First-principles data

At the r2SCAN level, Na5H7Se4O18 (space group P-1, no. 2) shows an electron effective mass m* of 0.61 m_0.
According to r2SCAN+rVV10, VSe2Br2 (space group P-1, no. 2) has an electron effective mass m* of 6.00 m_0.
At the r2SCAN+rVV10 level, C10H8CaF4O6 (space group C2/c) shows an electron effective mass m* of 3.50 m_0.
According to r2SCAN+U, Cs3MnO4 (space group Imm2, no. 44) has an electron effective mass m* of 9.20 m_0.
According to r2SCAN+rVV10, Ca3La2UP6 (space group C2/m, no. 12) has an electron effective mass m* of 7.90 m_0.
According to r2SCAN+rVV10, Rb2Ac2PaSe6 (space group C2/m, no. 12) has an electron effective mass m* of 4.00 m_0.
According to TASK, NaNCO (space group R3m, no. 160) (-1.2% biaxial strain in the (0001) plane) has an electron effective mass m* of 0.66 m_0.
According to r2SCAN, Sc2TaN3O (space group Immm, no. 71) has an electron effective mass m* of 0.24 m_0.
At the r2SCAN+rVV10 level, NaTlWS4 (space group P21/m, no. 11) shows an electron effective mass m* of 1.10 m_0.
At the r2SCAN level, KNaPdF6 (space group P312, no. 149) shows an electron effective mass m* of 21.00 m_0.
At the r2SCAN level, ZnLaLuSiO6 (space group R3, no. 146) shows an electron effective mass m* of 0.51 m_0.
At the r2SCAN+rVV10 level, C7H7NO2S4 (space group P21/c, no. 14) (remark: doubtful) shows an electron effective mass m* of 3.54 m_0.
According to r2SCAN+rVV10, K2In3GaBr6 (space group C2/m) has an electron effective mass m* of 0.44 m_0.
According to r2SCAN, niobium dioxide (NbO2) (space group P21/c, no. 14) has an electron effective mass m* of 1.70 m_0. Experiment gives NbO2 (I41/a) an electron mass of 13 m_e.
At the r2SCAN level, Nb2O5 (space group C2/m) (+2.25% shear strain between [100] and [010]) shows an electron effective mass m* of 0.76 m_0. Measurements on Nb2O5 (α) find an electron mass of 4 m_e (oxygen-deficient, n-type, Seebeck effect).
At the r2SCAN level, Ca2LaCu2GaO7 (space group Ima2) shows an electron effective mass m* of 1.00 m_0.
According to HSE06, K3AgZn2Se4 (space group Cm, no. 8) has an electron effective mass m* of 0.23 m_0.
According to r2SCAN+rVV10, C6H4O2N2 (space group P-1) has an electron effective mass m* of 3.30 m_0.
At the r2SCAN+U level, Zn2FeTaO6 (space group P21/m) shows an electron effective mass m* of 11.00 m_0.
At the r2SCAN+rVV10 level, Rb5TaTl2As4 (space group Pnma, no. 62) shows an electron effective mass m* of 2.80 m_0.
At the r2SCAN level, beryllium sulphate (BeSO4) (space group I-4, no. 82) shows an electron effective mass m* of 0.60 m_0.
At the r2SCAN level, Dy3ONS2 (space group C2/m, no. 12) shows an electron effective mass m* of 1.00 m_0.
According to r2SCAN, Li2SnSiS4 (space group Cm, no. 8) has an electron effective mass m* of 0.69 m_0.
At the r2SCAN+rVV10 level, Mg2SnCl6 (space group P-31m) shows an electron effective mass m* of 1.10 m_0.
At the BLYP level, Ag4SSe (space group P4mm) (remark: doubtful: it relaxed to a cell whose proportions differ from the given one's by over 8%) shows an electron effective mass m* of 0.83 m_0.
According to r2SCAN+rVV10, Tl3Bi2Cl9 (space group P321, no. 150) has an electron effective mass m* of 0.81 m_0.
At the r2SCAN+rVV10 level, plutonium tetrachloride (PuCl4) (space group Cmmm, no. 65) shows an electron effective mass m* of 4.00 m_0.
At the PBEsol level, Li2PbF6 (space group P-31m) shows an electron effective mass m* of 0.84 m_0.
At the PBEsol level, ordered In0.5Al1.5O3 (space group C2/m, no. 12) shows an electron effective mass m* of 0.34 m_0.
At the LDA level, Na2Be2AsP (space group C2/m) shows an electron effective mass m* of 0.55 m_0.
According to MGGAC, ZnAg2SiS4 (space group Pmn21, no. 31) has an electron effective mass m* of 0.26 m_0.
At the r2SCAN level, BaBiO(BO3) (space group Pnma) shows an electron effective mass m* of 0.79 m_0.